DFT results

Y3H3I2ClBr3 in Cm | r²SCAN+D3(BJ) | avg. NN distance at the Y site (3 neighbors) 2.225 Å